Sn2ZnN in #194
functional: GGA-PBEsol
unit-cell volume (Z = 2): 141.5 Å³

L10 TiGa
functional: WC
unit-cell volume (Z = 1): 30.46 Å³
volume per atom: 15.23 Å³

Eu3Ga4Si6 in #164
functional: PBE+U
unit-cell volume (13 atoms): 288.1 Å³

Tm2ZnS4 in Pnma
functional: SCAN
unit-cell volume (28 atoms): 638.1 Å³
volume per atom: 22.79 Å³

ordered Sn0.25Si0.25Ge0.5 in #115
functional: GGA-PBEsol
unit-cell volume (4 atoms): 98.60 Å³
volume per atom: 24.65 Å³

Li2AgPS4 in #121
functional: GGA-PBEsol
unit-cell volume (Z = 2): 309.6 Å³

MgCdO2 in #166
functional: r²SCAN
unit-cell volume (hexagonal axes): 134.5 Å³
number of formula units Z: 3

ZrV2Ga4 in #139
functional: PET-OMat-S (machine-learned potential)
unit-cell volume (Z = 2): 219.9 Å³

hexagonal sodium antimonide in #194
functional: MACE-MPA-0 (machine-learned potential)
unit-cell volume (8 atoms): 234.5 Å³

LaCu2Ga3 in #191
functional: AM05
unit-cell volume: 101.0 Å³
number of formula units Z: 1

C10H6Cl2N2S2 in P-1
functional: HSE06+D3
unit-cell volume (Z = 2): 572.4 Å³

LuScRh2 in #225
functional: r²SCAN
unit-cell volume (Z = 4): 280.8 Å³
volume per atom: 17.55 Å³

NiSi9 in #164
functional: r²SCAN
unit-cell volume: 1446 Å³
number of formula units Z: 8

V2Mo in #139
functional: r²SCAN
unit-cell volume: 83.69 Å³
number of formula units Z: 2

YSeF (yttrium fluoroselenide) in #194
functional: GGA-PBEsol
unit-cell volume (Z = 2): 106.7 Å³
volume per atom: 17.78 Å³

RhAuZn in #129
functional: r²SCAN
unit-cell volume: 89.82 Å³
number of atoms in the cell: 6
volume per atom: 14.97 Å³

La3CuNi2O9 in #165
functional: r²SCAN
unit-cell volume (Z = 2): 338.4 Å³
volume per atom: 11.28 Å³

MgPdPtGe2 in #119
functional: MACE-MPA-0 (machine-learned potential)
unit-cell volume (Z = 2): 183.7 Å³

SbSF in #62
functional: LDA
unit-cell volume: 208.5 Å³
number of formula units Z: 4
volume per atom: 17.38 Å³

RbMnSe2 in I-4m2
functional: r2SCAN+rVV10
unit-cell volume: 221.6 Å³
number of formula units Z: 2

Na3Mn2Ag2O6 in #162
functional: PBE+U
unit-cell volume: 171.1 Å³
number of formula units Z: 1
volume per atom: 13.16 Å³

C10H17N3O4 in #4
functional: r2SCAN+rVV10
unit-cell volume (Z = 2): 546.7 Å³

Si3O4 in #14
functional: vdW-DF3-opt1
unit-cell volume (14 atoms): 137.0 Å³

ScTiN2 in #123
functional: RPBE
unit-cell volume (4 atoms): 42.70 Å³